{"formula": "Bi2NiRhO6", "sg": "P21/c, monoclinic", "xc": "r²SCAN+U", "net magnetic moment [μB per formula unit]": 1.0}
{"formula": "Tc2H", "sg": "P-31m", "xc": "r2SCAN", "net magnetic moment [μB per formula unit]": 0.00}
{"formula": "Tl3MnIn3Br8", "sg": "R-3m", "xc": "r²SCAN+U+rVV10", "net magnetic moment [μB per formula unit]": 0.00}
{"formula": "CoPd7", "sg": "Fm-3m", "xc": "PBEsol", "net magnetic moment [μB per formula unit]": 4.15}